{"compound": "C2/m Ni3Sn4(001) on I4/mmm Sr2TiO4(001)", "method": "r2SCAN+rVV10", "shortest distance across the interface [angstrom]": 2.14, "interface dipole Δ [eV]": 2.74}
{"compound": "C2/m Hf2Te(001) on P-3m1 BaMg2P2(0001)", "method": "r2SCAN+rVV10", "shortest distance across the interface [angstrom]": 2.64, "interface dipole Δ [eV]": 0.42}
{"compound": "P6₃/mmc NiSb (101̄1)/P4̄m2 AlGaAs₂ (001) [zincblende (100)] stack", "method": "r2SCAN+rVV10", "shortest distance across the interface [angstrom]": 2.31, "interface dipole Δ [eV]": 0.15}
{"compound": "I4̄ Ti₃Ge (110)/P6₃mc CdSe (112̄0) stack", "method": "r2SCAN+rVV10", "shortest distance across the interface [angstrom]": 2.51, "interface dipole Δ [eV]": -0.85}
{"compound": "P6₃/mcm Hf₅Si₃ (101̄0)/Cmme Pb₂OClF (010) stack", "method": "r2SCAN+rVV10", "shortest distance across the interface [angstrom]": 2.50, "interface dipole Δ [eV]": -0.87}
{"compound": "Pm3̄m LuPd (100)/Cmce Ba₅Sb₄ (001) stack", "method": "r2SCAN+rVV10", "shortest distance across the interface [angstrom]": 2.68, "interface dipole Δ [eV]": 2.39}
{"compound": "Imm2 Cu₂GeTe₃ (010)/R3̄m AgScO₂ (011̄2) stack", "method": "r2SCAN+rVV10", "shortest distance across the interface [angstrom]": 2.03, "interface dipole Δ [eV]": 0.49}
{"compound": "P2₁2₁2₁ As₂O₅ (101)/P4₁2₁2 SiO₂ (101) stack", "method": "r2SCAN+rVV10", "shortest distance across the interface [angstrom]": 1.69, "interface dipole Δ [eV]": 0.688}
{"compound": "P3̄m1 Ag₂F (101̄0)/Fm3̄m CaSe (100) stack", "method": "r2SCAN+rVV10", "shortest distance across the interface [angstrom]": 2.19, "interface dipole Δ [eV]": 0.785}
{"compound": "Fm3̄m Au (111)/Pnnm FeP₂ (001) stack", "method": "r2SCAN+rVV10", "shortest distance across the interface [angstrom]": 2.41, "interface dipole Δ [eV]": 0.337}
{"compound": "Pnma PdGe (101)/P6₃/mmc LaSeF (0001) stack", "method": "r2SCAN+rVV10", "shortest distance across the interface [angstrom]": 2.50, "interface dipole Δ [eV]": -0.0111}
{"compound": "Fm3̄m PrH₂ (110)/R3̄c GaBO₃ (101̄4) stack", "method": "r2SCAN+rVV10", "shortest distance across the interface [angstrom]": 1.79, "interface dipole Δ [eV]": -2.64}
{"compound": "Fm3̄m HfN (100)/F4̄3m GaAs (110) stack", "method": "r2SCAN+rVV10", "shortest distance across the interface [angstrom]": 2.64, "interface dipole Δ [eV]": -2.88}
{"compound": "Pmmn Cu₃Ge (001)/P4/nmm ThOS (001) stack", "method": "r2SCAN+rVV10", "shortest distance across the interface [angstrom]": 2.25, "interface dipole Δ [eV]": -0.17}
{"compound": "Fddd BaAu₂P₄ (001)/F4̄3m ZnS (110) stack", "method": "r2SCAN+rVV10", "shortest distance across the interface [angstrom]": 2.21}
{"compound": "Fm3̄m Au (111)/Fm3̄m MgO (100) stack, lattice match 2", "method": "r2SCAN+rVV10", "shortest distance across the interface [angstrom]": 2.91, "interface dipole Δ [eV]": 1.23}
{"compound": "Fd-3m SrPd2(100) on P4/nmm CaHBr(001)", "method": "r2SCAN+rVV10", "shortest distance across the interface [angstrom]": 2.77, "interface dipole Δ [eV]": 0.49}
{"compound": "I41/amd Sn(100) on Pn-3m Cu2O(110)", "method": "r2SCAN+rVV10", "shortest distance across the interface [angstrom]": 2.51}
{"compound": "P6222 CrSi2(10-10) on F-43m LuNiSb(110)", "method": "r2SCAN+rVV10", "shortest distance across the interface [angstrom]": 2.28}
{"compound": "Pnma NiSi (001)/P3̄m1 Cs₂PtC₂ (101̄0) stack", "method": "r2SCAN+rVV10", "shortest distance across the interface [angstrom]": 2.32, "interface dipole Δ [eV]": 3.01}
{"compound": "R32 Ni₃S₂ (011̄2)/R3m RbIO₃ (112̄0) stack", "method": "r2SCAN+rVV10", "shortest distance across the interface [angstrom]": 1.75, "interface dipole Δ [eV]": 0.81}
{"compound": "Pnma Cr₃C₂ (001)/P4̄m2 InGaSb₂ (100) [zincblende (110)] stack, lattice match 2", "method": "r2SCAN+rVV10", "shortest distance across the interface [angstrom]": 2.40, "interface dipole Δ [eV]": 0.439}
{"compound": "P6₃/mmc C (0001)/P4₂/mnm SnO₂ (100) stack", "method": "r2SCAN+rVV10", "shortest distance across the interface [angstrom]": 3.00, "interface dipole Δ [eV]": -2.01}
{"compound": "Pm-3n Nb3Te(110) on Fd-3m MgSc2S4(110)", "method": "r2SCAN+rVV10", "shortest distance across the interface [angstrom]": 2.37, "interface dipole Δ [eV]": -0.40}